First-principles data

formula	space group	case	method	remark	midgap formation energy [eV]
RbNaZn2P2	P-3m1	Na on Zn's site, in the growth that favours it most	r2SCAN with HSE06 band edges	further charges may be stable	1.26
SrYF5	C2/c, No. 15	v_Y center, in the growth that favours it most	r2SCAN with HSE06 band edges	-	-2.02
Cd5TeS4	I-4m2, No. 119	H_i center, in the growth that favours it most	r2SCAN+rVV10 with HSE06 band edges	-	1.44
BaCaMgSbP	Cmc2_1, No. 36	K_Ba center, in the growth that favours it most	r2SCAN+rVV10 with HSE06 band edges	-	0.79
Ba2ZnBi2	Ibam, No. 72	K_Ba center, in the growth that favours it most	r2SCAN+rVV10 with HSE06 band edges	-	0.02
InAlN2	I-42d, No. 122	N_In center, in equilibrium with the phases into which the crystal would decompose	r2SCAN with HSE06 band edges	-	6.99
BaCaMgAsP	Cmc2_1, No. 36	O_P center, in the growth that favours it most	r2SCAN+rVV10 with HSE06 band edges	-	1.69
Cu2GaAlSe2S2	C2, No. 5	F_S center, in the growth that favours it most	r2SCAN with HSE06 band edges	-	2.10
AgCuCdGeSe4	I-4, No. 82	v_Cu center, in the growth that favours it most	r2SCAN+rVV10 with HSE06 band edges	-	0.26
GeSi7	P-43m	Si vacancy, site 3c at 0 0.5 0.5, in the growth that favours it most	r2SCAN with HSE06 band edges	further charges may be stable	4.07
Sr9Cu2Zn4O14	C2/m, No. 12	Fe_Zn center, site 4i at 0.39 0 0.8, in the growth that favours it most	r2SCAN with HSE06 band edges	-	0.41
Ag2Zr(SeO3)2F2	Cmce, No. 64	v_Ag center, site 8e at 0.25 0.23 0.25, in equilibrium with the phases into which the crystal would decompose	r2SCAN with HSE06 band edges	further charges may be stable	-0.25
Ba3SrTi4O12	I4mm, No. 107	v_Ti center, in the growth that favours it most	r2SCAN with HSE06 band edges	further charges may be stable; By its imaginary polar vibration the perfect crystal would distort at 0 K, and these numbers are for the undistorted form	1.92
MgCd3Te4	I-42m, No. 121	Te_Cd center, site 4d at 0 0.5 0.25, in the growth that favours it most	r2SCAN+rVV10 with HSE06 band edges	-	1.64
Ba4In2Te2Se5	P4/mbm	F on Te's site, in the growth that favours it most	r2SCAN+rVV10 with HSE06 band edges	-	1.81
Y2ZnO4	C2/m	interstitial Zn, in the growth that favours it most	r2SCAN with HSE06 band edges	further charges may be stable	0.90
Zn3(AsO4)2	P21/c	Li on Zn's site, site 4e at 0.02 0.14 0.61, in the growth that favours it most	r2SCAN with HSE06 band edges	further charges may be stable	0.94
scandium(III) sulfide	C2/m, No. 12	F_S center, site 4i at 0.26 0 0.76, in the growth that favours it most	r2SCAN with HSE06 band edges	-	0.05
AgScP2Se6	P-31c	Sc vacancy, in the growth that favours it most	r2SCAN+rVV10 with HSE06 band edges	further charges may be stable	0.60
C15H15NSe2	P-1, No. 2	v_Se center, site 2i at 0.29 0.69 0.33, in equilibrium with the phases into which the crystal would decompose	r2SCAN+rVV10 with HSE06 band edges	-	0.12
β-tellurium trioxide	-	Cl_O center, in equilibrium with the phases into which the crystal would decompose	r2SCAN with HSE06 band edges	further charges may be stable	2.53
RhPSe	P2_13, No. 198	H_i center, in the growth that favours it most	r2SCAN with HSE06 band edges	-	1.73
MgBe2S3	Cc	interstitial Be, in the growth that favours it most	r2SCAN with HSE06 band edges	-	1.54
ZnBeGe2N4	I-4, No. 82	Be_Ge center, site 2b at 0 0 0.5, in equilibrium with the phases into which the crystal would decompose	r2SCAN with HSE06 band edges	-	2.47
ilmenite-type ZnGeO3	R-3	Zn on Ge's site, in the growth that favours it most	r2SCAN with HSE06 band edges	-	2.84
Ca3N2	R-3c	Y on Ca's site, in the growth that favours it most	r2SCAN with HSE06 band edges	further charges may be stable	-0.07
KPa(AsO4)2	P-3m1	O vacancy, site 2d at 1/3 2/3 0.01, in the growth that favours it most	r2SCAN with HSE06 band edges	further charges may be stable; The perfect crystal gains by a distortion that a defect or a carrier set off in another calculation, so it is probably unstable at 0 K, and these numbers are for the undistorted form; Its formation energy is below zero at every Fermi level, so either the crystal takes up this defect in bulk, or a competing phase that would limit it isn't listed	-0.39
RbGe3As3	Pnma, No. 62	Si_As center, site 4c at 0.04 0.25 0.87, in the growth that favours it most	r2SCAN+rVV10 with HSE06 band edges	-	0.76
Ca3Ga2P4	C2/c, No. 15	Ga_i center, in the growth that favours it most	r2SCAN with HSE06 band edges	-	2.47
defect zinc-blende Si3P4	-	N_P center, in the growth that favours it most	r2SCAN with HSE06 band edges	-	1.68
B1 lead sulfide	-	v_S center, in the growth that favours it most	r2SCAN+rVV10 with HSE06 band edges	further charges may be stable	0.73
Ba13Sn8Si6As22	I-42m, No. 121	Sb_Sn center, in the growth that favours it most	r2SCAN+rVV10 with HSE06 band edges	further charges may be stable	0.38